* AlZnPSe (Pmn2_1): r2SCAN+rVV10 cell volume V (8 atoms) 170.6 Å³
* FeSi-type OsSi (P213): PET-MAD-S 1.6 (machine-learned potential) volume of the conventional unit cell 107.4 Å³, number of atoms in the cell 8, volume per atom 13.42 Å³
* IrRbKCsH6 (F-43m): PET-OMAD-S+D3(BJ) (machine-learned potential) volume of the conventional unit cell (Z = 4) 610.4 Å³, volume per atom 15.26 Å³
* C4H12Ge (Pnma): r2SCAN+D3(BJ) conventional cell volume (Z = 4) 636.6 Å³, volume per atom 9.362 Å³
* Ta3Nb3As3SbP2 (C2): r2SCAN unit cell volume 421.3 Å³, number of atoms in the cell 24, volume per atom 17.55 Å³
* CdSrBaAs2 (Cmc2_1): r2SCAN unit cell volume (Z = 4) 612.7 Å³
* FeCrBP (Pmn2_1): PET-OMat-S (machine-learned potential) unit cell volume 78.17 Å³, number of formula units Z 2
* In8Se (I4/mmm): PBEsol cell volume V (18 atoms) 457.5 Å³, volume per atom 25.42 Å³